Calculated properties

Q: What does hybrid DFT (HSE06) give for GeS₂Sn (space group Pmn2₁)?
A: The theoretical band gap is 1.30 eV.

Q: What does hybrid DFT (HSE06) give for MgCd₂Se₃ (magnesium cadmium selenide) (space group Imm2)?
A: The theoretical least direct gap is 2.16 eV and the theoretical band gap with spin-orbit coupling is 2.06 eV.

Q: What does DFT (r2SCAN) give for Eu₃CmV₄O₁₆ (space group C222)?
A: The electron mass (along a) is 19 m_e.

Task: estimate the r2SCAN with HSE06 band edges result for a tellurium-for-antimony substitution in O₆Sb₂W (space group P-1) (2i site, fractional coordinates 0.13, 0.57, 0.67, growth regime where this defect forms most readily).
Answer: formation energy with Fermi level at valence band top (charge +1) -1.48 eV, formation energy with Fermi level at valence band top (charge 0) 0.95 eV and formation energy with Fermi level at valence band top (charge -1) 4.08 eV

Q: What does DFT (r2SCAN) give for BaSrHf2O6 (space group R3)?
A: The lowest optical phonon at the zone centre (negative if imaginary) is 103.4 cm⁻¹, the mean electronic relative permittivity is 3.733, the long-wavelength refractive index (mean over directions) is 1.932 and the birefringence (extraordinary less ordinary index) is -0.078.

Task: estimate the DFT (r2SCAN) result for a (1-12)-oriented surface of Ni₂V₄O₉ (nickel vanadium oxide) (space group P-1).
Answer: work function 4.39 eV

Task: estimate the PET-OMat-S (machine-learned potential) result for MnBiO3 (space group Pm-3m).
Answer: volume 12.1 Å³ per atom

Q: What does DFT (r2SCAN) give for Y2O2(SO4) (space group C2/c)?
A: The volume is 11.8 Å³ per atom.

Task: estimate the hybrid DFT (HSE06) result for intermetallic Mo₂Ru₃Ni (space group P-6m2).
Answer: energy of formation 0.10 eV per atom

Q: What does DFT (r2SCAN) give for a (110)-oriented surface of tetragonal perovskite BaO₃Ti (terminated by a half-occupied layer of O over BaTiO)?
A: The surface energy is 1.16 J/m².

Task: estimate the DFT (r2SCAN) result for Ba2Ru3O8 (space group C2/m).
Answer: nearest neighbours (Ru–O) 1.96 Å and nearest neighbours (Ba–O) 2.55 Å

Task: estimate the r2SCAN+DMFT at 600 K with a fixed double counting result for Rh5Pt (space group Cmmm).
Answer: magnetic ions' share of the states at the poorer edge of the gap by DMFT, taken as 0 if there is no gap or a wide band sets it 0.00 %

Task: estimate the DFT (PBEsol) result for Bi₂S₃SbSc₆ (space group C2/m) (+0.8% strain applied along the [010] axis).
Answer: density of states within about 0.4 eV of the Fermi level 0.532 states/eV per atom, energy relative to the unstrained cell 0.427 meV/atom and uniaxial stress, positive in tension 0.780 GPa

Task: estimate the r2SCAN+U result for Mn₃NbO₈ (manganese niobium oxide) (space group Cc).
Answer: nearest neighbours (Mn–O) 1.85 Å and nearest neighbours (Nb–O) 1.88 Å

Task: estimate the HSE06 with spin–orbit coupling result for p-type carriers in CsF₅Te (space group Pnma) (remark: The holes are so heavy that they may hop rather than move in bands, which the calculation assumes).
Answer: highest power factor over relaxation time (300 K) 5.9 ×10¹⁰ W/(m K² s), highest power factor over relaxation time (600 K) 7.3 ×10¹⁰ W/(m K² s) and highest power factor over relaxation time (900 K) 8.3 ×10¹⁰ W/(m K² s)

Q: What does r2SCAN with spin–orbit coupling give for NaAg₃TiS₄ (sodium silver titanium sulfide) (space group P-43m)?
A: The valence split off energy is 0.073 eV, the valence spin splitting is 0.00 meV and the conduction spin splitting is 0.00 meV.

Q: What does r2SCAN+U shifted to the HSE06 gap give for LiNiO₂ (lithium nickel oxide) (space group C2/m)?
A: The theoretical onset above band gap is 0.45 eV, the onset of direct absorption at 10 per μm is 2.65 eV, the direct absorption at 589 nm is 0.00 per μm and the efficiency of an ideal solar cell 0.5 μm thick by direct absorption is 8.5 %.

Q: What does DFT (r2SCAN) give for NaCd₂AlS₄ (sodium cadmium aluminum sulfide) (space group I-42m)?
A: The nearest neighbours (Al–S) is 2.25 Å, the nearest neighbours (Cd–S) is 2.55 Å and the nearest neighbours (Na–S) is 2.72 Å.

Task: estimate the DFT (r2SCAN) result for YCu₄P₃ (yttrium copper phosphide) (space group P4/mmm).
Answer: plasma frequency 3.21 eV, rms Fermi velocity 6.17 ×10⁵ m/s, resistivity times mean free path 30.8 ×10⁻¹⁶ Ω m², lowest plasma frequency 2.96 eV, highest plasma frequency 3.33 eV and resistivity times mean free path along best axis 29.7 ×10⁻¹⁶ Ω m²

Task: estimate the r2SCAN+rVV10 result for La2GaTe (space group P4/mmm).
Answer: absorption of a small sphere in water (400 to 700 nm) 24 μm²/μm³ and absorption of a small sphere in water (700 to 1350 nm) 11 μm²/μm³

Q: What does r2SCAN+rVV10 with HSE06 band edges give for the monoclinic ScNbO₄(11-1)/orthorhombic RbO(011) heterointerface?
A: The valence offset (film less substrate) is -3.87 eV and the conduction offset (film less substrate) is -2.23 eV.

Q: What does r2SCAN+rVV10 give for PoYb (space group Fm-3m)?
A: The electrons per atom (filled shells, Yb 5d) is 1.6, the band centre from the Fermi level (filled shells, Yb 5d) is -5.05 eV, the electrons per atom (filled shells, Yb 4f) is 13.9, the band centre from the Fermi level (filled shells, Yb 4f) is -0.24 eV, the electrons per atom (filled shells, Po 6p) is 4.4 and the band centre from the Fermi level (filled shells, Po 6p) is -3.59 eV.

Task: estimate the DFT (r2SCAN) result for intermetallic MgRh₄Sn₂ (space group R-3m).
Answer: mean Bader charge (Mg) 1.61 e, mean Bader charge (Rh) -0.74 e and mean Bader charge (Sn) 0.67 e

Task: estimate the r2SCAN+U result for NbV2O6 (space group P1).
Answer: shear modulus 72.6 GPa, Young's modulus 187 GPa, Poisson ratio 0.29, density 4.69 g/cm³, hydrostatic bulk modulus 147 GPa and universal anisotropy index 0.50